Computed values

With r2SCAN with HSE06 band edges, we obtain for Sc incorporated on the Hf sublattice in o-HfO$_{2}$ (space group Pca2$_{1}$) a zero-phonon line for electron capture in charge state 0 of 5.17 eV, a reorganisation energy λ for electron capture by a centre of charge 0 of 1.13 eV, a mean phonon energy of the q → q − 1 electron-capture transition with q = 0 of 52 meV, a lower limit of the Huang-Rhys parameter for electron capture at q = 0 of 21.8, a classical NMP barrier (e⁻ capture, initial charge state 0) of 3.62 eV and an E$_{em}$ (radiative e⁻ capture, initial charge 0) of 4.04 eV.
Calculations on a H-site vacancy in LiZn(CO$_{3}$)(OH) (space group Pmn2$_{1}$) with r2SCAN with HSE06 band edges yield a zero-phonon line for electron capture in charge state 0 of 3.62 eV.